r2SCAN gives the InMgY (10-10) surface (P-62m, no. 189) (terminated by InMgY over Mg) a work function φ of 3.59 eV.